First-principles data

Cs2AcScTe4 (P2/m) was studied in r2SCAN+rVV10 shifted to the HSE06 gap, where its refractive index n (λ → ∞) equals 2.47, its electronic dielectric constant equals 6.12, its n(589 nm) equals 2.86, its long-wavelength birefringence equals 0.142, its birefringence Δn at 589 nm equals 0.320 and its photon energy at which the direct absorption coefficient reaches 1 μm⁻¹ equals 2.35 eV.

(NH<sub>4</sub>)<sub>3</sub>Fe(PO<sub>3</sub>F)<sub>2</sub>F<sub>2</sub> (P2<sub>1</sub>/m) was studied in r2SCAN+U+rVV10 shifted to the HSE06 gap, where its refractive index n (λ → ∞) equals 1.56, its electronic dielectric constant equals 2.44, its n(589 nm) equals 1.58, its long-wavelength birefringence equals 0.031, its birefringence Δn at 589 nm equals 0.037 and its V<sub>d</sub> equals 44.

Within r2SCAN shifted to the HSE06 gap, Li<sub>4</sub>Ca<sub>3</sub>Ge<sub>2</sub>N<sub>6</sub> (C2/m) is found to have a refractive index n (λ → ∞) of 2.17, an electronic dielectric constant of 4.72, a n(589 nm) of 2.25, a long-wavelength birefringence of 0.057, a birefringence Δn at 589 nm of 0.070 and a V<sub>d</sub> of 21.

BaAg2Se2 (Pnma) was studied in r2SCAN+rVV10 shifted to the HSE06 gap, where its refractive index n (λ → ∞) equals 2.81, its electronic dielectric constant equals 7.90, its n(589 nm) equals 3.09, its long-wavelength birefringence equals 0.109, its birefringence Δn at 589 nm equals 0.569 and its photon energy at which the direct absorption coefficient reaches 1 μm⁻¹ equals 1.21 eV.

Within r2SCAN shifted to the HSE06 gap, NaCa<sub>3</sub>SbO<sub>6</sub> (R-3c) is found to have a refractive index n (λ → ∞) of 1.80, an electronic dielectric constant of 3.26, a n(589 nm) of 1.83, a long-wavelength birefringence of 0.015, a birefringence Δn at 589 nm of 0.016 and a V<sub>d</sub> of 46.

TaNS (R-3m) was studied in r2SCAN+rVV10 shifted to the HSE06 gap, where its refractive index n (λ → ∞) equals 3.21, its electronic dielectric constant equals 10.3, its n(589 nm) equals 3.67, its long-wavelength birefringence equals 0.475, its birefringence Δn at 589 nm equals 0.780 and its photon energy at which the direct absorption coefficient reaches 1 μm⁻¹ equals 1.56 eV.

Ni<sub>2</sub>PdF<sub>6</sub> (P-31m) was studied in r2SCAN+U shifted to the HSE06 gap, where its refractive index n (λ → ∞) equals 1.65, its electronic dielectric constant equals 2.71, its n(589 nm) equals 1.67, its long-wavelength birefringence equals 0.012, its birefringence Δn at 589 nm equals 0.011 and its V<sub>d</sub> equals 33.

Na<sub>3</sub>Cr<sub>3</sub>TiS<sub>8</sub> (R-3m) was studied in r2SCAN shifted to the HSE06 gap, where its refractive index n (λ → ∞) equals 2.73, its electronic dielectric constant equals 7.46, its n(589 nm) equals 2.73, its long-wavelength birefringence equals 0.468, its birefringence Δn at 589 nm equals 0.260 and its photon energy at which the direct absorption coefficient reaches 1 μm⁻¹ equals 1.80 eV.

Within r2SCAN shifted to the HSE06 gap, K<sub>3</sub>TmSc<sub>2</sub>O<sub>6</sub> (C2/m) is found to have a refractive index n (λ → ∞) of 1.83, an electronic dielectric constant of 3.36, a n(589 nm) of 1.86, a long-wavelength birefringence of 0.075, a birefringence Δn at 589 nm of 0.081 and a V<sub>d</sub> of 42.

Ag<sub>3</sub>GaS<sub>3</sub> (P2<sub>1</sub>/c) was studied in r2SCAN shifted to the HSE06 gap, where its refractive index n (λ → ∞) equals 2.65, its electronic dielectric constant equals 7.04, its n(589 nm) equals 2.91, its long-wavelength birefringence equals 0.157, its birefringence Δn at 589 nm equals 0.245 and its photon energy at which the direct absorption coefficient reaches 1 μm⁻¹ equals 1.64 eV.

Mg2ZnNpO6 (R3) was studied in r2SCAN shifted to the HSE06 gap, where its refractive index n (λ → ∞) equals 2.05, its electronic dielectric constant equals 4.18, its n(589 nm) equals 2.10, its long-wavelength birefringence equals 0.005, its birefringence Δn at 589 nm equals 0.004 and its V<sub>d</sub> equals 26.

Within r2SCAN+rVV10 shifted to the HSE06 gap, NaZnAsSe<sub>3</sub> (P2<sub>1</sub>/m) is found to have a refractive index n (λ → ∞) of 3.02, an electronic dielectric constant of 9.15, a n(589 nm) of 3.84, a long-wavelength birefringence of 0.658, a birefringence Δn at 589 nm of 1.560 and a photon energy at which the direct absorption coefficient reaches 1 μm⁻¹ of 2.01 eV.

Within r2SCAN shifted to the HSE06 gap, Ba<sub>2</sub>MnS<sub>3</sub>F<sub>2</sub> (Pnma) is found to have a refractive index n (λ → ∞) of 2.46, an electronic dielectric constant of 6.06, a n(589 nm) of 1.85, a long-wavelength birefringence of 0.277, a birefringence Δn at 589 nm of 1.787 and a photon energy at which the direct absorption coefficient reaches 1 μm⁻¹ of 1.37 eV.

Rb<sub>2</sub>Bi<sub>2</sub>S<sub>3</sub>F<sub>2</sub> (C2/m) was studied in r2SCAN+rVV10 shifted to the HSE06 gap, where its refractive index n (λ → ∞) equals 2.64, its electronic dielectric constant equals 6.98, its n(589 nm) equals 3.09, its long-wavelength birefringence equals 0.750, its birefringence Δn at 589 nm equals 1.193 and its photon energy at which the direct absorption coefficient reaches 1 μm⁻¹ equals 2.16 eV.

MgV<sub>2</sub>O<sub>2</sub>F<sub>8</sub> (C2/m) was studied in r2SCAN+rVV10 shifted to the HSE06 gap, where its refractive index n (λ → ∞) equals 1.62, its electronic dielectric constant equals 2.63, its n(589 nm) equals 1.65, its long-wavelength birefringence equals 0.199, its birefringence Δn at 589 nm equals 0.212 and its V<sub>d</sub> equals 35.

Within r2SCAN shifted to the HSE06 gap, Li6Pb2O7 (P-1) is found to have a refractive index n (λ → ∞) of 1.95, an electronic dielectric constant of 3.80, a n(589 nm) of 2.03, a long-wavelength birefringence of 0.101, a birefringence Δn at 589 nm of 0.121 and a V<sub>d</sub> of 13.

Within r2SCAN+rVV10 shifted to the HSE06 gap, KAuPuSe<sub>3</sub> (Cmcm) is found to have a refractive index n (λ → ∞) of 3.19, an electronic dielectric constant of 10.2, a n(589 nm) of 2.27, a long-wavelength birefringence of 1.006, a birefringence Δn at 589 nm of 1.321 and a photon energy at which the direct absorption coefficient reaches 1 μm⁻¹ of 0.83 eV.

Within r2SCAN shifted to the HSE06 gap, AgSO4·H2O (P-1) is found to have a refractive index n (λ → ∞) of 1.93, an electronic dielectric constant of 3.73, a n(589 nm) of 2.37, a long-wavelength birefringence of 0.294, a birefringence Δn at 589 nm of 0.938 and a photon energy at which the direct absorption coefficient reaches 1 μm⁻¹ of 2.21 eV.

Ra<sub>3</sub>Ta<sub>2</sub>VO<sub>9</sub> (P-3m1) was studied in r2SCAN+U shifted to the HSE06 gap, where its refractive index n (λ → ∞) equals 2.24, its electronic dielectric constant equals 5.00, its n(589 nm) equals 2.40, its long-wavelength birefringence equals 0.017, its birefringence Δn at 589 nm equals 0.056 and its photon energy at which the direct absorption coefficient reaches 1 μm⁻¹ equals 2.67 eV.

C<sub>16</sub>H<sub>12</sub>N<sub>2</sub>O<sub>6</sub>Zn (P-1) was studied in r2SCAN+rVV10 shifted to the HSE06 gap, where its refractive index n (λ → ∞) equals 1.80, its electronic dielectric constant equals 3.25, its n(589 nm) equals 1.87, its long-wavelength birefringence equals 0.359, its birefringence Δn at 589 nm equals 0.428 and its V<sub>d</sub> equals 16.

RbCmS<sub>4</sub> (P4/nbm) was studied in r2SCAN+rVV10 shifted to the HSE06 gap, where its refractive index n (λ → ∞) equals 2.38, its electronic dielectric constant equals 5.65, its n(589 nm) equals 2.53, its long-wavelength birefringence equals 0.335, its birefringence Δn at 589 nm equals 0.414 and its photon energy at which the direct absorption coefficient reaches 1 μm⁻¹ equals 2.82 eV.

KTlCu<sub>2</sub>Cl<sub>4</sub> (I222) was studied in r2SCAN shifted to the HSE06 gap+SOC, where its refractive index n (λ → ∞) equals 1.92, its electronic dielectric constant equals 3.69, its n(589 nm) equals 1.98, its long-wavelength birefringence equals 0.015, its birefringence Δn at 589 nm equals 0.014 and its V<sub>d</sub> equals 19.

PO<sub>2</sub> (P2<sub>1</sub>/m) was studied in r2SCAN+rVV10 shifted to the HSE06 gap, where its refractive index n (λ → ∞) equals 1.78, its electronic dielectric constant equals 3.15, its n(589 nm) equals 1.80, its long-wavelength birefringence equals 0.205, its birefringence Δn at 589 nm equals 0.223 and its V<sub>d</sub> equals 45.

Within r2SCAN shifted to the HSE06 gap, RaWN<sub>3</sub> (C2/m) is found to have a refractive index n (λ → ∞) of 2.72, an electronic dielectric constant of 7.42, a n(589 nm) of 3.32, a long-wavelength birefringence of 0.694, a birefringence Δn at 589 nm of 1.358 and a photon energy at which the direct absorption coefficient reaches 1 μm⁻¹ of 2.16 eV.